1. Al<sub>2</sub>CoO<sub>4</sub> spinel: r2SCAN bulk modulus 212 GPa
2. PdMg (P4/mmm), non-spin-polarized: r2SCAN computed band gap 0.00 eV
3. Ag<sub>3</sub>SiP<sub>7</sub> (P2<sub>1</sub>/m): r²SCAN+SOC (remark: The undoped crystal's own electrons and holes change the coefficient by 10 μV/K or more up to 10¹⁸ per cm³ at 600 K and up to 10¹⁹ at 900 K, and the second set's often at heavier doping and lower temperature too. Those values hang on the gap, and on giving electrons and holes the same relaxation time. r2SCAN usually makes a gap too narrow. HSE06 gives these bands a gap of 0.96 eV) undoped Seebeck coefficient (third, 300 K) -165 μV/K, undoped Seebeck coefficient (third, 600 K) -100 μV/K, undoped Seebeck coefficient (third, 900 K) -77 μV/K
4. Lu<sub>2</sub>Ba<sub>3</sub>O<sub>7</sub> (I4/mmm), under an applied pressure of 3 GPa: r2SCAN volume 16.2 Å³/atom
5. NbTiO<sub>4</sub> (I-4m2): LDA net magnetic moment 0.08 μB/atom
6. A15 SnMo<sub>3</sub> (Pm-3n), 300 K: r2SCAN (remark: metallic, and in good metals electrons carry most of the heat; the lattice part leaves out scattering by electrons, so may be too high) electronic thermal conductivity by Wiedemann Franz at 300 K 41 W/(m K), lattice thermal conductivity 20 W/(m K), isotopically pure lattice thermal conductivity 25 W/(m K), lattice thermal conductivity in 100 nm grains 13 W/(m K), lattice thermal diffusivity 8.4 mm²/s, isochoric heat capacity 2.35 MJ/(m³ K), heat capacity weighted anharmonic linewidth percent of frequency 0.29
7. Mo<sub>3</sub>YB<sub>7</sub> (Pnma): r2SCAN permittivity at 633 nm (ε1) 5.6, permittivity at 633 nm (ε2) 22
8. MgRb<sub>2</sub>I<sub>4</sub> (Pnma), non-spin-polarized: r²SCAN+rVV10 volume 44.8 Å³/atom